- Co7La3B2 (C2/m): DFT (r2SCAN) density of states at the Fermi level 0.57 per eV per atom
- Pt6FeLi (Fm-3m): DFT (r2SCAN) density of states at the Fermi level 0.66 per eV per atom
- Cu5Se2S2 (Cm): DFT (r2SCAN) density of states at the Fermi level 0.67 per eV per atom
- ZnCo3Cr2 (P4/mmm): DFT (r2SCAN) density of states at the Fermi level 0.59 per eV per atom